{"formula": "YIn₃N₄ (yttrium indium nitride)", "sg": "P3̄m1", "xc": "DFT-r2SCAN", "unit-cell volume [Å³]": 1237, "number of atoms in the cell": 80}
{"formula": "Y₂PdTe (yttrium palladium telluride)", "sg": "R3m", "xc": "PET-OMat-S (machine-learned potential)", "unit-cell volume (hexagonal axes, 12 atoms) [Å³]": 330.8}
{"formula": "Ni2CuIn", "sg": "P4/mmm", "xc": "PET-OMAD-S (machine-learned potential)", "unit-cell volume (4 atoms) [Å³]": 51.07}
{"formula": "Re3B", "sg": "Cmcm", "xc": "DFT-PBEsol", "unit-cell volume [Å³]": 195.4, "number of formula units Z": 4}
{"formula": "Ba4Se3Te", "sg": "I4/mmm", "xc": "DFT-PBEsol", "unit-cell volume (16 atoms) [Å³]": 589.7}
{"formula": "Cs₂Co₂O₅ (cesium cobalt oxide)", "sg": "Cmc2₁", "xc": "r2SCAN+U", "unit-cell volume (36 atoms) [Å³]": 704.2}
{"formula": "Ho-Nd-Ni-Al compound Ho₂NdNiAl₁₁", "sg": "Imm2", "xc": "DFT-PBE", "unit-cell volume [Å³]": 578.1, "number of formula units Z": 2, "volume per atom [Å³]": 19.27}
{"formula": "La₂ZnNiO₆ (lanthanum zinc nickel oxide)", "sg": "R3̄", "xc": "r2SCAN+U", "unit-cell volume (hexagonal axes) [Å³]": 345.3, "number of atoms in the cell": 30}
{"formula": "GeSi₅C₆", "sg": "P3m1", "xc": "PET-MAD-S 1.6 (machine-learned potential)", "unit-cell volume (Z = 1) [Å³]": 127.4}
{"formula": "Cs₂SiP₂", "sg": "Ibam", "xc": "DFT-HSE06", "unit-cell volume (Z = 4) [Å³]": 672.4}
{"formula": "Sr₂OCl₂", "sg": "Cmmm", "xc": "DFT-r2SCAN", "unit-cell volume [Å³]": 240.6, "number of formula units Z": 2}
{"formula": "Hf2SnSe4Te2", "sg": "P3m1", "xc": "rev-vdW-DF2", "unit-cell volume [Å³]": 250.0, "number of formula units Z": 1}